Computed values

Task: estimate the r2SCAN result for Ru4Ga3Al (Pmmm).
Answer: ⟨q_Bader⟩(Ru) -0.92 e, ⟨q_Bader⟩(Ga) 0.54 e and ⟨q_Bader⟩(Al) 2.08 e

Q: What does r2SCAN give for ZrNbAu2Ge4 (P4mm)?
A: The ⟨q_Bader⟩(Zr) is 1.51 e, the ⟨q_Bader⟩(Nb) is 1.10 e, the ⟨q_Bader⟩(Au) is -0.43 e and the ⟨q_Bader⟩(Ge) is -0.44 e.